DFT results

compound	space group	theory	real part ε1 of the complex permittivity for 633 nm light	Im(ε) at 633 nm
LaIrGa	P63/mmc	r²SCAN	3.4	17
Mg3Rh2Sn2	R-3m	r²SCAN	3.1	17
Mg4MnNb3N8	R-3m	r²SCAN	6.1	4.3
ThBi2	P4/nmm	r2SCAN+rVV10	12	15
Ga	Cmce	r²SCAN	8.5	33
Sr2Cu4GeP3	P-4m2	r²SCAN	1.1	6.2
Ti2Ni9Si	P4/mmm	r²SCAN	-6.4	35
ZrFe6Ge6	P6/mmm	r²SCAN	8.3	25
Sc6Ga2Al	P-62m	r²SCAN	-2.4	17
CaPt7Bi2P2	I4/mmm	r²SCAN	-1.1	24
Ti4P3	I-43d	r²SCAN	-4.6	16
Ga6Al	P4/mmm	r²SCAN	-59	32
La3YRh8	R3m	r²SCAN	-12	28
CuPtO2	Pmmm	r2SCAN+U	3.5	5.9
EuPd3Al2	P6/mmm	r²SCAN	-13	14
BaSr2Mg3	P4/mmm	r²SCAN	-3.2	13
ScTi2Ru3	P4/mmm	r²SCAN	15	37
Y3Mg3Pd2Ag	P-62m	r²SCAN	-9.7	17
GdPd3	Pm-3m	r²SCAN	15	10
CaY3Ru2	P4/mmm	r²SCAN	-3.8	13
Ni5SnP	P4/mmm	r²SCAN	-6.7	18
Mg3Ag3In2	Pmmn	r²SCAN	-20	42
CaLa2Ni	Cmcm	r²SCAN	-2.7	19
Sc2MgAu	P4/mmm	r²SCAN	-3.0	15